DFT results

With DFT-r2SCAN, we obtain for rhombohedral MgNiF6 (magnesium nickel fluoride) (space group R-3) (temperature: 300) a lattice contribution to the thermal conductivity at 300 K, maximized over direction (Boltzmann equation, r2SCAN functional) of 12.24 W/(m·K), a direction-averaged phonon thermal conductivity of the isotopically pure crystal at 300 K from the Boltzmann transport equation with r2SCAN of 10.28 W/(m·K), a proportion of heat-carrying phonon scattering due to four-phonon interactions in an r2SCAN BTE calculation at 300 K of 10.8 %, a phonon mean-free-path at a normalised accumulated thermal conductivity of 0.5 at 300 K (Peierls–Boltzmann equation, r²SCAN) of 36.8 nm, a r2SCAN-BTE κ_l ∥ a at 300 K of 9.21 W/(m·K) and a r2SCAN lattice thermal conductivity κ_L in the b direction at 300 K from the phonon Boltzmann equation of 9.21 W/(m·K).

With DFT-r2SCAN, we obtain for NiPd2Ag (space group P4/mmm) an imaginary part of the dielectric constant due to interband transitions at 0.5 eV of 112, an imaginary part of the dielectric constant due to interband transitions at 0.75 eV of 62, an imaginary part of the dielectric constant due to interband transitions at 1 eV of 36, an imaginary part of the dielectric constant due to interband transitions at 1.25 eV of 30, an imaginary part of the dielectric constant due to interband transitions at 1.5 eV of 25 and an imaginary part of the dielectric constant due to interband transitions at 2 eV of 18.

Calculations on Sr2Nb2O7 (space group Cmc21) with DFT-PBEsol yield a softest optical mode frequency at q = 0 (negative if unstable) of 51.30 cm^-1, an orientationally averaged electronic relative permittivity ε_r,∞ of 4.828 and a mean long-wavelength refractive index of 2.197. Measurements on it find a refractive index of 2.17 (at 589 nm, greatest principal value).

With r2SCAN with the coupling to phonons, we obtain for orthorhombic Al5Si (aluminum silicide) (space group Cmmm) a Sommerfeld constant from r2SCAN with any spin-orbit coupling correction included of 8.75 mJ/(mol K²).

Calculations on the osmium dioxide–AlGaN2(0001) interface with r2SCAN with HSE06 band edges (remark: this method failed its lab check) yield a Schottky barrier height for electrons of 1.73 eV and a Schottky barrier height for holes of 2.45 eV.

With DFT-PBEsol, we obtain for rhombohedral CaZn3SeTe3 (space group R3m) ((0001) in-plane biaxial strain of +0.8%) a softest optical mode frequency at q = 0 (negative if unstable) of 19.22 cm^-1.

Calculations on the P(S) defect in rhombohedral Cu4Zr7S16 (copper zirconium sulfide) (space group R3m) (Wyckoff position 9b at (0.17, 0.83, 0.26), most favourable chemical potential limit for the defect) with r2SCAN with HSE06 band edges yield a defect formation energy E^f for a mid-gap Fermi level of 1.35 eV.

With r2SCAN shifted to the HSE06 gap, we obtain for rhombohedral strontium nitride (space group R-3c) a n_⊥c (λ = 589 nm) of 2.74 and a n_c(589 nm) of 3.04.